| compound | space group | case | functional | remark | result |
|---|---|---|---|---|---|
| amorphous Bi₀.₅₈Nb₀.₃₅Ti₀.₀₇Ox | - | - | r²SCAN+rVV10 | a learned potential made the glass; this method failed its lab check; its conductivities tend to be low | κAF(100 K) 0.308 W/m-K; κAF(150 K) 0.417 W/m-K; κAF(200 K) 0.499 W/m-K; κAF(250 K) 0.557 W/m-K; κAF(400 K) 0.651 W/m-K; κAF(500 K) 0.681 W/m-K |
| CaMg₂Br₆ | C2/m, no. 12 | - | r²SCAN+rVV10 | - | energy above hull (E_hull) 15 meV/atom; cohesive energy Ec 3.53 eV atom⁻¹; mass density 3.67 g/cm3 |
| Ge₂S₃ | Pnma, no. 62 | evaluated at temperature T = 600 K | r²SCAN+rVV10 | - | lattice thermal conductivity κl in the b direction 3.7 W/m-K |
| NiB | Cmcm | - | r²SCAN | metallic, and in good metals electrons carry most of the heat | κel at 300 K from the Wiedemann–Franz relation 75 W/m-K; B/G 2.29; longitudinal wave speed cL 7.76 km s⁻¹; S-wave velocity VS 4.07 km s⁻¹; mean acoustic wave velocity 4.55 km s⁻¹; ΘD 681 K; minimum lattice thermal conductivity 2.2 W/m-K |
| FePdPt2 | P4/mmm | +0.75% uniaxial strain along [110] | EAM (force field) | - | lowest q = 0 optical phonon frequency ν_opt (minus sign if imaginary) 111.2 cm-1 |
| BaMgZnV₂O₈ | Iba2, no. 45 | - | HSE | - | calculated smallest direct band-gap energy Eg,dir 4.84 eV; calculated fundamental gap including spin–orbit effects 4.80 eV |
| Nb₁₄FePt | P4/mmm, no. 123 | - | r²SCAN | - | ρλ product along the least favorable axis 9.04 ×10⁻¹⁶ Ω m²; transport spin polarization -14 % |
| RbLiSb₂Cl₈ | P1̄, no. 2 | - | r²SCAN+rVV10 | - | average Bader charge of Rb 0.88 e; average Bader charge of Li 0.92 e; average Bader charge of Sb 1.69 e; average Bader charge of Cl -0.65 e |
| CuZrF₆ (111) | P1̄, no. 2 | outermost layer F, subsurface 2 F, from the bulk band edges | HSE | - | surface ionization potential (IP) 9.31 eV |
| MnFeF₅ | P2₁/c, no. 14 | - | HSE | - | highest magnetic moment on any atom 4.17 μB; saturation magnetic polarisation Js 0.00 T; E(lowest non-FM order) − E(FM) -74 meV per magnetic atom |
| CsBaVTe₄ | P2₁/m, no. 11 | - | r²SCAN+rVV10 | - | cesium electric field gradient (Vzz) 2.92 ×10²¹ V/m²; Cs quadrupolar asymmetry parameter ηQ 0.55; size of the Cs NMR quadrupolar coupling CQ 0.242 MHz; max. NQR freq. (Cs) 0.050 MHz; barium electric field gradient (Vzz) 6.16 ×10²¹ V/m²; Ba quadrupolar asymmetry parameter ηQ 0.44 |
| cubic double perovskite Ba₂MgWO₆ | - | K_Ba defect | HSE | further charges may be stable | (+1/0) defect level above the top of the valence band 0.34 eV; (+1/0) defect level below the bottom of the conduction band 3.98 eV; (0/-1) defect level above the top of the valence band 0.50 eV; (0/-1) defect level below the bottom of the conduction band 3.82 eV |
| Ca2TeCl2 | P-3m1 | - | DFT-LDA | - | lowest q = 0 optical phonon frequency ν_opt (minus sign if imaginary) 116.5 cm-1 |
| C₁₀H₁₂ClN₃O | P1̄, no. 2 | - | r²SCAN+rVV10 | - | volume 9.2 A^3/atom |
| Ta₂Nb₂GeSi | P4mm, no. 99 | - | GGA-PBEsol | - | formation energy per atom -0.40 eV atom⁻¹ |
| SrSn₂Te₃ | Immm, no. 71 | - | r²SCAN+rVV10 | - | B/G 1.98; longitudinal wave speed cL 3.49 km s⁻¹; S-wave velocity VS 1.91 km s⁻¹; mean acoustic wave velocity 2.13 km s⁻¹; ΘD 196 K; minimum lattice thermal conductivity 0.39 W/m-K |
| Tl₂Cr₂AsS₆ | C2/m, no. 12 | - | HSE | - | calculated smallest direct band-gap energy Eg,dir 1.04 eV; calculated fundamental gap including spin–orbit effects 0.83 eV |
| Heusler YAu2In | Fm-3m | - | r²SCAN | - | temperature coefficient of resistivity at 300 K 0.34 % per K; specific electrical resistance at 77 K 4.8 μΩ-cm; electrical resistivity ρ at 300 K of a 8 nm wire oriented along the most favourable of the three axes 33 μΩ-cm; 300 K current-weighted mean free path of conduction electrons 5.9 nm; τ_Drude (300 K) 5.7 fs; κel at 300 K from the Wiedemann–Franz relation 35 W/m-K |
| Y2Ir3Si4 | Cmce | - | r²SCAN | - | interband contribution to ε2 at 3 eV 12; interband contribution to ε2 at 5 eV 11 |
| ThTl2Po3 | C2/m | - | r²SCAN+rVV10 | - | volume 38.8 A^3/atom |
| ZnSi₀.₅Sn₀.₅P₂ | I4̄2d, no. 122 | random solid solution | HSE | - | calculated fundamental gap including spin–orbit effects 1.94 eV; calculated smallest direct band-gap energy Eg,dir 1.97 eV; calculated band gap bowing parameter 0.44 eV |
| K₄Sc₃UTe₈ | R3̄m, no. 166 | - | r²SCAN+rVV10 | - | calculated fundamental gap including spin–orbit effects 0.00 eV |
| wurtzite AlN | P63mc | Mg on Al's site next to O on N's site | r²SCAN | - | minimum energy found with respect to the nearest pair for charge 0 and defect–defect distance 3.08 Å 0.67 eV; minimum energy found with respect to the nearest pair for charge 0 and defect–defect distance 3.64 Å 0.69 eV; minimum energy found with respect to the nearest pair for charge 0 and defect–defect distance 4.37 Å 0.69 eV |
| bcc V | - | - | r²SCAN+D3(BJ)-ATM | - | electronic DOS in a window of about ±0.4 eV centered on the Fermi energy 1.568 states/eV per atom |